Simulation summary

Li₅Fe₃O₈ in C2/m, monoclinic; r2SCAN+U; conventional cell volume: 278.1 Å³; number of formula units Z: 2; volume per atom: 8.690 Å³